First-principles data

r²SCAN+DMFT at 600 K with a fixed double counting gives MgFeRuSi [F-43m, No. 216] (double counting: fixed, bands: r2scan, kelvin: 600) a spectral weight on magnetic ions normalised to the total at the poorer edge of the DMFT energy gap, assigned 0 if there is no gap or a broad band sets it of 0.00 %.
r²SCAN gives a La4SSe5(100) slab [Immm, No. 71] (8.6 Å thick) an E_surf of 0.74 J m-2.
r²SCAN+U gives CaNi2O3(O2) [Pmmn, No. 59] a Ca RMS displacement per axis at 298 K of 0.099 Å, a Ni RMS displacement per axis at 298 K of 0.071 Å and an O RMS displacement per axis at 298 K of 0.089 Å.
r²SCAN with spin–orbit coupling gives p-type transport in RbYTe2 [P63/mmc, No. 194] a Seebeck coefficient α for a doping density of 1e+18/cm³ at 900 K of 588 μV K⁻¹, a Seebeck coefficient α for a doping density of 1e+19/cm³ at 900 K of 391 μV K⁻¹, a Seebeck coefficient α for a doping density of 1e+20/cm³ at 900 K of 201 μV K⁻¹ and a Seebeck coefficient α for a doping density of 1e+21/cm³ at 900 K of 78 μV K⁻¹.